{"compound": "bilayer with PtSe2 on top of MoS2", "method": "r²SCAN+rVV10", "adhesion energy [meV/Å^2]": 16.01, "interlayer spacing [Å]": 3.453, "interfacial dipole shift [eV]": -0.032}
{"compound": "NaCl-type yttrium monotelluride", "system": "wavelength: 633, thickness: 10", "method": "PBEsol", "minimum principal-axis plasma energy ħω_p,min [eV]": 5.85, "ratio of the two largest principal plasma energies (smaller/larger)": 1, "reflectance at 633 nm [%]": 35, "Q_LSP (−ε′/ε″) at 633 nm": 0.28, "CIELAB L*": 52, "a* (CIE 1976 L*a*b*)": 23}
{"compound": "SnTi", "space_group": "No. 194", "method": "r2SCAN", "ρ [g/cm^3]": 6.22, "formation energy with respect to competing phases [meV/atom]": 219, "energy of cohesion [eV per atom]": 4.12, "N(E_F) [per eV per atom]": 0.45}
{"compound": "tetragonal Ti3Ge(100) deposited on orthorhombic TiSi(210)", "method": "r²SCAN+rVV10", "ideal work of separation (W_sep) [J m-2]": 3.28, "d_min (film–substrate) [Å]": 2.43, "contact potential difference [eV]": -0.577}